DFT results

With r2SCAN, we obtain for monoclinic AgW₂₃N₄₈ [No. 5] a volume of the unit cell of 3021 Å³ and a number of formula units Z of 2.
Calculations on In2NAs [P3m1] with PBEsol yield a volume of the unit cell (4 atoms) of 84.89 Å³ and a volume per atom of 21.22 Å³.
With r2SCAN, we obtain for monoclinic Cs₃YF₇ [No. 8] a volume of the conventional unit cell (22 atoms) of 498.5 Å³.
Calculations on hexagonal Ga₂InN₃ [No. 186] with PBE yield a volume of the conventional unit cell of 157.8 Å³ and a number of atoms in the cell of 12.
With r2SCAN, we obtain for tetragonal Tl₄WO₅ [No. 79] a conventional cell volume (20 atoms) of 364.8 Å³ and a volume per atom of 18.24 Å³.
Calculations on orthorhombic cesium oxide [No. 58] with PET-MAD-S 1.6 (machine-learned potential) yield a unit cell volume of 193.8 Å³, a number of formula units Z of 2 and a volume per atom of 32.31 Å³.
With r2SCAN+U, we obtain for triclinic Cu₂FeAlO₅ [No. 2] a cell volume V (Z = 8) of 744.5 Å³.
Calculations on monoclinic Mg₁₃Ni₄VO₁₈ [No. 5] with r2SCAN+U yield a unit-cell volume (144 atoms) of 1339 Å³.
With PBE, we obtain for GaAl3 [C2/m] a unit cell volume of 136.0 Å³ and a number of formula units Z of 2.
Calculations on trigonal Ga₂CrAsTe₃ [No. 156] with r2SCAN+rVV10 yield a unit cell volume of 187.4 Å³, a number of formula units Z of 1 and a volume per atom of 26.77 Å³.
With optB86b-vdW, we obtain for tetragonal Ti₃VC₂N₂ [No. 99] a unit cell volume (8 atoms) of 76.01 Å³ and a volume per atom of 9.501 Å³.
With MACE-MPA-0 (machine-learned potential), we obtain for tetragonal Zr₂PdAuCu₂In₂ [No. 115] a unit cell volume (8 atoms) of 143.7 Å³ and a volume per atom of 17.96 Å³.